[r2SCAN+rVV10] AgBa₄Zn (P4/mmm): states at the Fermi level = 0.95 per eV per atom
[a hydrogen-like model (on r2SCAN's band mass)] GeN₄SiZn₂ (P2₁), Al_Zn center (remark: a hydrogen-like estimate): defect's deepest level by HSE06, from the nearer band edge = 0.04 eV, Al's donor level below the conduction-band bottom, by HSE06 = 0.04 eV
[r2SCAN meta-GGA] AgBi₃Cl₂O₄ (Amm2): mean Bader basin volume (Ag) = 18.9 Å³, mean Bader basin volume (Bi) = 19.6 Å³, mean Bader basin volume (O) = 12.8 Å³, mean Bader basin volume (Cl) = 27.7 Å³
[r2SCAN+rVV10] Rb₄S₅U (I4/m): volume = 38.3 Å³ per atom
[r2SCAN meta-GGA] Ca2LaAg2Sn2 (R-3m): mean Bader basin volume (Ca) = 16.7 Å³, mean Bader basin volume (La) = 25.2 Å³, mean Bader basin volume (Ag) = 28.6 Å³, mean Bader basin volume (Sn) = 38.1 Å³
[r2SCAN+rVV10] Ba₂CuNiSb₂ (P-6m2): bulk modulus = 55 GPa
[r2SCAN+U] TmCrTeO6 (P-31c): hole mass (in the ab plane) = 3.9 m_e, hole mass (along c) = 5.3 m_e
[PBEsol+U+V (U and V by linear response)] FeMg₃₀O₃₂V (P4/mmm), element: Fe: largest moment of an atom by PBEsol+U+V = 3.42 μB
[r2SCAN+rVV10 with HSE06 band edges] Hf₂S₆Te (C2/m), Hᵢ center: zero phonon line (hole capture at charge -1) = 0.95 eV, relaxation energy (hole capture at charge -1) = 0.78 eV, mean phonon energy (hole capture at charge -1) = 23 meV, lower bound on the Huang Rhys factor (hole capture at charge -1) = 33.5, classical barrier to nonradiative capture (hole capture at charge -1) = 0.01 eV
[r2SCAN meta-GGA] Cu₆MnZn (C2/m): states at the Fermi level per eV per atom of its element (Mn 3d) = 0.37, states at the Fermi level per eV per atom of its element (Cu 3d) = 0.074, states at the Fermi level per eV per atom of its element (Zn 3d) = 0.007
[vdW-DF3-opt1] Al₃As₅Ga₃N (Pm): density of states within about 0.4 eV of the Fermi level = 0.032 states/eV per atom
[r2SCAN+rVV10] La₂Se₄Sr (Cmcm): computed band gap = 1.63 eV
[r2SCAN meta-GGA] SrRuIrAs2 (I-4m2): states at the Fermi level per eV per atom of its element (Sr 4d) = 0.43, states at the Fermi level per eV per atom of its element (Ru 4d) = 0.44, states at the Fermi level per eV per atom of its element (Ir 5d) = 0.27, states at the Fermi level per eV per atom of its element (As 4s) = 0.016, states at the Fermi level per eV per atom of its element (As 4p) = 0.20
[HSE06 hybrid DFT] Ba₅FMn₃O₁₂ (P6₃/m): electronic permittivity = 3.31, refractive index = 1.82, birefringence = 0.017, reflectance below the gap = 0.084, electronic polarisability = 38.1 Å³ per formula unit
[r2SCAN meta-GGA] Ca2Au4ZnGaIn2 (C222), on the lattice of Ba2Au4ZnGaIn2: lowest optical phonon at the zone centre (negative if imaginary) = 25.39 cm⁻¹
[DFT (PBEsol)] Cd₄PbS₅ (I4/mmm): computed band gap = 0.00 eV
[r2SCAN+rVV10] Cl₂F₂In₂Zn (C2/m): hole mass (along b) = 0.38 m_e, hole mass (at 3° from the normal to the bc plane) = 0.95 m_e, hole mass (at 3° from c) = 1.9 m_e
[r2SCAN meta-GGA] Co₅Pt (P-62m): interband ε2 (0.5 eV) = 48, interband ε2 (0.75 eV) = 31, interband ε2 (1 eV) = 27, interband ε2 (1.25 eV) = 34, interband ε2 (1.5 eV) = 49, interband ε2 (2 eV) = 37
[DFT (PBEsol)] LiNbPt₂ (P4/mmm): formation energy = -0.63 eV per atom
[r2SCAN meta-GGA] Sr3AlN3 (P63/m), at 300 K: lattice thermal conductivity = 5.1 W/(m K), isotopically pure lattice thermal conductivity = 5.1 W/(m K), lattice thermal conductivity in 100 nm grains = 3.1 W/(m K), lattice thermal diffusivity = 2.8 mm²/s, isochoric heat capacity = 1.79 MJ/(m³ K), heat capacity weighted anharmonic linewidth percent of frequency = 2.0
[r2SCAN+U] CuLaO₃ (Pnma): density = 7.20 g/cm³
[r2SCAN+SOC] B₄CrLu (Pbam): magnetic anisotropy constant = 0.043 MJ/m³, magnetic anisotropy energy = 0.015 meV per magnetic atom
[r2SCAN+rVV10] InSb₃ (Amm2): states at Fermi level with spin-orbit coupling = 0.27 per eV per atom
[r2SCAN meta-GGA] HfN₄Ti₄ (I4/m): permittivity at 633 nm (ε1) = -8.3, permittivity at 633 nm (ε2) = 25